Sb4Zr5 (P63/mcm, no. 193) / r²SCAN / αV/3 at 100 K: 8.1 ppm/°C / αV/3 at 200 K: 10.2 ppm/°C / αV/3 at 300 K: 10.8 ppm/°C / αV/3 at 400 K: 11.0 ppm/°C / αV/3 at 500 K: 11.1 ppm/°C / αV/3 at 700 K: 11.3 ppm/°C
GeO4Zr (I41/a, no. 88) / r²SCAN / αV/3 at 1000 K: 6.7 ppm/°C / αV/3 at 1300 K: 6.8 ppm/°C
PtSbSr (P-6m2, no. 187) / r²SCAN+rVV10 / αV/3 at 100 K: 10.1 ppm/°C / αV/3 at 200 K: 11.8 ppm/°C / αV/3 at 300 K: 12.2 ppm/°C / αV/3 at 400 K: 12.4 ppm/°C / αV/3 at 500 K: 12.5 ppm/°C / αV/3 at 700 K: 12.7 ppm/°C
BaLa2O4 (Pnma, no. 62) / r²SCAN / αV/3 at 100 K: 8.3 ppm/°C / αV/3 at 200 K: 11.5 ppm/°C / αV/3 at 300 K: 12.6 ppm/°C / αV/3 at 400 K: 13.1 ppm/°C / αV/3 at 500 K: 13.3 ppm/°C / αV/3 at 700 K: 13.5 ppm/°C
AsTiZr (I4/mmm, no. 139) / r²SCAN / αV/3 at 100 K: 4.5 ppm/°C / αV/3 at 200 K: 7.2 ppm/°C / αV/3 at 300 K: 7.9 ppm/°C / αV/3 at 400 K: 8.3 ppm/°C / αV/3 at 500 K: 8.4 ppm/°C / αV/3 at 700 K: 8.6 ppm/°C
alpha-N4Si3 (P31c, no. 159) / r²SCAN / αV/3 at 100 K: 0.0 ppm/°C / αV/3 at 200 K: 0.4 ppm/°C / αV/3 at 300 K: 1.2 ppm/°C / αV/3 at 400 K: 1.9 ppm/°C / αV/3 at 500 K: 2.4 ppm/°C / αV/3 at 700 K: 3.0 ppm/°C; vs expt.: linear thermal expansion coefficient 2.8 10⁻⁶/K (α, 298 to 1273 K)
Ta (Im-3m, no. 229) / r²SCAN / αV/3 at 1000 K: 7.0 ppm/°C / αV/3 at 1300 K: 7.2 ppm/°C
AlCTi2 MAX phase (P63/mmc, no. 194) / r²SCAN / αV/3 at 1000 K: 8.3 ppm/°C / αV/3 at 1300 K: 8.4 ppm/°C
half-Heusler MgPdSb / r²SCAN / αV/3 at 1000 K: 14.3 ppm/°C / αV/3 at 1300 K: 14.4 ppm/°C
CaCdGe (P-62m) / r²SCAN / αV/3 at 1000 K: 18.6 ppm/°C
Ir3Si (I4/mcm, no. 140) / r²SCAN / αV/3 at 100 K: 4.9 ppm/°C / αV/3 at 200 K: 6.8 ppm/°C / αV/3 at 300 K: 7.3 ppm/°C / αV/3 at 400 K: 7.6 ppm/°C / αV/3 at 500 K: 7.7 ppm/°C / αV/3 at 700 K: 7.9 ppm/°C
chalcopyrite AgGaSe2 (I-42d) / r²SCAN / αV/3 at 1000 K: 7.5 ppm/°C / αV/3 at 1300 K: 7.5 ppm/°C
Cr3Si-type Mo3Si / r²SCAN / αV/3 at 100 K: 2.8 ppm/°C / αV/3 at 200 K: 5.0 ppm/°C / αV/3 at 300 K: 5.8 ppm/°C / αV/3 at 400 K: 6.1 ppm/°C / αV/3 at 500 K: 6.2 ppm/°C / αV/3 at 700 K: 6.4 ppm/°C; vs expt.: linear thermal expansion coefficient 7.11 10⁻⁶/K (cubic)
AlB2-type Si2Y / r²SCAN / αV/3 at 100 K: 16.0 ppm/°C / αV/3 at 200 K: 21.0 ppm/°C / αV/3 at 300 K: 22.0 ppm/°C / αV/3 at 400 K: 23.0 ppm/°C / αV/3 at 500 K: 23.0 ppm/°C / αV/3 at 700 K: 23.0 ppm/°C; vs expt.: Si2Y (phase not stated): linear thermal expansion coefficient 7.8 10⁻⁶/K
Mg3O8V2 (Cmce, no. 64) / r²SCAN / αV/3 at 100 K: 2.5 ppm/°C / αV/3 at 200 K: 6.3 ppm/°C / αV/3 at 300 K: 8.2 ppm/°C / αV/3 at 400 K: 9.2 ppm/°C / αV/3 at 500 K: 9.8 ppm/°C / αV/3 at 700 K: 10.4 ppm/°C
zinc-blende SeZn / r²SCAN / αV/3 at 1000 K: 8.5 ppm/°C / αV/3 at 1300 K: 8.5 ppm/°C
eulytite (Bi4O12Si3) / r²SCAN / αV/3 at 100 K: 3.7 ppm/°C / αV/3 at 200 K: 5.4 ppm/°C / αV/3 at 300 K: 6.2 ppm/°C / αV/3 at 400 K: 6.7 ppm/°C / αV/3 at 500 K: 7.1 ppm/°C / αV/3 at 700 K: 7.4 ppm/°C; vs expt.: linear thermal expansion coefficient 7.09 10⁻⁶/K (ceramic, sintered at 900 °C)